trigonal Ag1 F6 Li1 Pd1 (space group P-31c) by r2SCAN -> hole mass (in the ab plane) 4.6 m_e, hole mass (along c) 2.2 m_e
tetragonal Cs4 O5 Pu1 (space group I4) by r²SCAN+rVV10 -> hole mass (along c) 26 m_e